DFT results

Task: estimate the SevenNet-0 (machine-learned potential) result for BiLi2KS4 [I-42m].
Answer: atomic volume 25.5 Å^3/atom

Q: What does r2SCAN+rVV10 give for hexagonal ZnO (0001)A on top of orthorhombic Ba3P4 (110)?
A: The ideal work of separation (W_sep) is 2.00 J/m2, the closest atomic contact across the interface is 2.36 Å and the interfacial dipole energy is 1.48 eV.

Q: What does r2SCAN give for PdAgAuSn2 [P4/nmm]?
A: The calculated band-gap energy is 0.00 eV.

Task: estimate the r2SCAN+rVV10 result for a (111)-oriented gadolinium monotelluride surface [Fm-3m] (terminated by a half layer of Gd, with Te beneath).
Answer: sphere-integrated magnetic moment of the topmost gadolinium atoms 7.27 μB

Task: estimate the r2SCAN on a learned potential's paths result for vacancy-mediated silver self-diffusion in AlMg2AgS4 [I-42m] (ion charge: 1, path: the easiest that leads in all three directions).
Answer: migration barrier Em for 3D percolation 2.29 eV

Task: estimate the r2SCAN result for the (11-20) surface of BaAu4Zn6 [P-6m2].
Answer: surface formation energy 0.79 J/m2

Q: What does r2SCAN give for the Cu/GaP (110) metal-semiconductor junction?
A: The interface energy E_int is 1.10 J/m2.

Q: What does r2SCAN, against HSE06's band edges give for O_i in La2Sr2O5 [Cmce]?
A: The EA − EV is 2.18 eV and the deepest defect level measured from the nearest band edge is 2.18 eV.

Q: What does r2SCAN give for Ir4ScGe2 [P4_2/mnm]?
A: The calculated band-gap energy is 0.00 eV.

Task: estimate the r2SCAN result for NpCd2PbO6 [R3].
Answer: density of states effective mass for electrons 6.8 m_e, Nc at 300 K 4.5e+20 per cm³, energy distance to the next-lowest conduction band with the same spin orientation 0.04 eV, hole effective mass mh* 5.5 m_e, hole DOS effective mass 11 m_e and effective DOS Nv (T = 300 K) 9.1e+20 per cm³

Task: estimate the r2SCAN result for a (0001)-oriented yttrium hexacyanocobaltate surface [P6_3/mmc] (terminated by a half layer of Co, with 3 C beneath, from the bulk band edges).
Answer: VBM depth below vacuum 7.49 eV

Q: What does r2SCAN give for Zn2Ru4FeGe [P4/mmm]?
A: The magnetic moment is 0.00 μ_B/atom.

Task: estimate the r2SCAN+U result for BaSrLaWO6 [P222].
Answer: calculated lowest direct bandgap 1.12 eV and calculated SOC-corrected band gap 1.11 eV

Q: What does r2SCAN with HSE06 band edges give for Sb_Cu in Cu2AgSbS4 [I-42m] (at the defect's most favorable μ limit) (remark: further charges may be stable)?
A: The formation energy in the +2 charge state with the Fermi level at the valence band maximum is 1.44 eV.

Q: What does r2SCAN+rVV10 give for BaSeS2 [P-42_1m]?
A: The atomic volume is 25.4 Å^3/atom.

Q: What does r2SCAN+rVV10 give for the 119Sn Mössbauer spectrum of La2SnSe [I41/amd]?
A: The isomer shift (IS) at the Sn site relative to CaSnO3 or SnO2 is 2.04 mm/s, the QS(Sn) is 0.17 mm/s, the principal component of the electric field gradient at the tin site is -2.09 ×10²¹ V/m² and the Sn quadrupolar asymmetry parameter ηQ is 0.00.

Task: estimate the r2SCAN+rVV10 result for PdCs2C2 [P-3m1].
Answer: ρ_calc 4.59 g/cm^3, formation energy ΔEcp relative to the most competing phases -3 meV atom⁻¹ and atomization energy per atom 4.33 eV per atom

Q: What does r2SCAN give for Pt6Ba2SiP [R-3m]?
A: The compression modulus is 131 GPa.

Q: What does r2SCAN+U give for Mg2FeSbO6 [P21/m]?
A: The conduction-band effective mass is 41.00 m_e.

Q: What does HSE06 + spin-orbit coupling give for electron transport in CuY2KS4 [Cmcm]?
A: The maximum PF/τ at 300 K is 5.5 ×10¹⁰ W/(m K² s), the maximum PF/τ at 600 K is 15 ×10¹⁰ W/(m K² s) and the maximum PF/τ at 900 K is 25 ×10¹⁰ W/(m K² s).

Task: estimate the r2SCAN result for Nb2Ti4C3P3 [C2/c].
Answer: C46 -0.1 GPa

Q: What does G0W0+BSE give for helium [Im-3m]?
A: The binding energy of the lowest Q = 0 exciton is 5.907 eV, the excitation energy of the lowest-lying bright excitonic state is 21.85 eV and the BSE refractive index at 589 nm is 1.107.

Task: estimate the SevenNet-0 (machine-learned potential) result for HgCuF5 [C2/m] (remark: without LO-TO splitting).
Answer: highest-frequency Γ mode without LO–TO splitting 456 cm-1

Task: estimate the r2SCAN result for a (110)-oriented AuNaGe2Cl6 surface [Pa-3].
Answer: surface formation energy 0.13 J/m2